Calculated properties

crystal  symmetry  functional  result
CsRhCdH6  #149  r²SCAN  average QTAIM atomic volume of Cs 40.1 Å^3; average QTAIM atomic volume of Rh 18.1 Å^3; average QTAIM atomic volume of Cd 19.7 Å^3; average QTAIM atomic volume of H 8.8 Å^3
Hf3CuZn12  #123  r²SCAN  average QTAIM atomic volume of Hf 14.9 Å^3; average QTAIM atomic volume of Cu 13.5 Å^3; average QTAIM atomic volume of Zn 15.5 Å^3
FrIF2  R-3m  r²SCAN  average QTAIM atomic volume of Fr 43.2 Å^3; average QTAIM atomic volume of I 49.6 Å^3; average QTAIM atomic volume of F 17.1 Å^3
Ba2AuTe2F2  #115  r2SCAN+rVV10  average QTAIM atomic volume of Ba 25.1 Å^3; average QTAIM atomic volume of Au 25.8 Å^3; average QTAIM atomic volume of Te 38.7 Å^3; average QTAIM atomic volume of F 14.8 Å^3
LaCoGa2  Cmcm  r²SCAN  average QTAIM atomic volume of La 22.2 Å^3; average QTAIM atomic volume of Co 15.5 Å^3; average QTAIM atomic volume of Ga 18.5 Å^3
RbLaTe2O8  #15  r²SCAN  average QTAIM atomic volume of Rb 23.8 Å^3; average QTAIM atomic volume of La 18.2 Å^3; average QTAIM atomic volume of Te 8.9 Å^3; average QTAIM atomic volume of O 14.1 Å^3
Ca2Pd4SnSi3  #115  r²SCAN  average QTAIM atomic volume of Ca 13.6 Å^3; average QTAIM atomic volume of Pd 21.8 Å^3; average QTAIM atomic volume of Sn 20.6 Å^3; average QTAIM atomic volume of Si 16.9 Å^3
BaCaCuF6  #74  r2SCAN+U  average QTAIM atomic volume of Ba 24.7 Å^3; average QTAIM atomic volume of Ca 11.8 Å^3; average QTAIM atomic volume of Cu 8.9 Å^3; average QTAIM atomic volume of F 14.4 Å^3
Ba8IrPt2Ag  #10  r²SCAN  average QTAIM atomic volume of Ba 42.0 Å^3; average QTAIM atomic volume of Ir 49.0 Å^3; average QTAIM atomic volume of Pt 48.8 Å^3; average QTAIM atomic volume of Ag 53.6 Å^3
NbCoRhPt  #47  r²SCAN  average QTAIM atomic volume of Nb 12.0 Å^3; average QTAIM atomic volume of Co 11.2 Å^3; average QTAIM atomic volume of Rh 15.5 Å^3; average QTAIM atomic volume of Pt 18.1 Å^3
Ni7InAs2  #139  r²SCAN  average QTAIM atomic volume of Ni 12.1 Å^3; average QTAIM atomic volume of In 14.5 Å^3; average QTAIM atomic volume of As 15.1 Å^3
Nb6W5Mn  #71  r²SCAN  average QTAIM atomic volume of Nb 14.6 Å^3; average QTAIM atomic volume of W 19.5 Å^3; average QTAIM atomic volume of Mn 14.5 Å^3
Sr2In7Si  #115  r²SCAN  average QTAIM atomic volume of Sr 22.8 Å^3; average QTAIM atomic volume of In 29.9 Å^3; average QTAIM atomic volume of Si 28.6 Å^3
CsPbYI6  P312  r2SCAN+rVV10  average QTAIM atomic volume of Cs 41.5 Å^3; average QTAIM atomic volume of Pb 27.0 Å^3; average QTAIM atomic volume of Y 16.1 Å^3; average QTAIM atomic volume of I 56.2 Å^3
HoV6Sn6  P6/mmm  r²SCAN  average QTAIM atomic volume of Ho 16.3 Å^3; average QTAIM atomic volume of V 13.0 Å^3; average QTAIM atomic volume of Sn 24.1 Å^3
NiZrSe2  #10  r²SCAN  average QTAIM atomic volume of Ni 13.0 Å^3; average QTAIM atomic volume of Zr 13.7 Å^3; average QTAIM atomic volume of Se 25.4 Å^3